cubic Al$_4$SbAs$_3$ in P-43m, No. 215 by r2SCAN meta-GGA -> volume of the conventional unit cell 195.5 Å³, number of atoms in the cell 8